Computed values

According to DFT (r2SCAN), TlCr4VS8 (space group C2/m) has a total spin moment of 10.00 μB per formula unit.
At the DFT (r2SCAN) level, Ag5Sb4O12 (space group R3m) shows a total magnetic moment per formula unit of 0.00 μB.